Computed values

PBEsol predicts that Au2ZnGeS3Te (Cm) has a unit cell volume (Z = 2) of 358.7 Å³ and a volume per atom of 22.42 Å³.
EAM (force field) gives TiNi₂Cu (No. 59) a unit cell volume (8 atoms) of 100.8 Å³ and a volume per atom of 12.60 Å³.
r2SCAN gives La₃Al₅ (No. 63) a unit-cell volume (32 atoms) of 839.0 Å³.
PBEsol predicts that Cr3Pt3Au2 (Cmmm) (remark: not the ground state) has a unit cell volume of 239.3 Å³ and a number of formula units Z of 2.